Compound  Symmetry  Method  Result
Mg3CdS4  P-43m  DFT (r2SCAN)  cell volume (8 atoms) 186.6 Å³
triclinic Tl2AuAsBr6  #1  r²SCAN+rVV10  cell volume 309.0 Å³; number of formula units Z 1
ScAlB2N4  Pm  DFT (r2SCAN)  cell volume 70.83 Å³; number of atoms in the cell 8
tetragonal MoWIr4Si2  #123  DFT (r2SCAN)  cell volume 111.1 Å³; number of atoms in the cell 8
Ta2Mo2SeTe7  P3m1  rev-vdW-DF2  cell volume 306.2 Å³; number of formula units Z 1
LiSi2P3  Cc  DFT (r2SCAN)  cell volume (24 atoms) 452.4 Å³
hexagonal SrIr3B2  #191  DFT (r2SCAN)  cell volume 82.14 Å³; number of formula units Z 1
BiTiO3  Pm-3m  PET-OMat-S (machine-learned potential)  cell volume 62.33 Å³; number of atoms in the cell 5
tetragonal Ca2AsCl  #141  r²SCAN+rVV10  cell volume (16 atoms) 411.8 Å³
tetragonal NbTa2Mo5  #139  DFT (PBEsol)  cell volume 257.3 Å³; number of formula units Z 2
chalcopyrite CdSnAs2  #122  hybrid DFT (HSE06)  cell volume 452.2 Å³; number of formula units Z 4
tetragonal GeBi2Te4  #119  SevenNet-0 (machine-learned potential)  cell volume (Z = 2) 482.7 Å³